monoclinic ordered Mg0.5Zn0.5SiO3 (Cm)
functional: PET-OMAD-S (machine-learned potential)
volume of the unit cell (20 atoms): 204.0 Å³

pyrite platinum diphosphide
functional: DFT-r2SCAN
volume of the unit cell (12 atoms): 187.7 Å³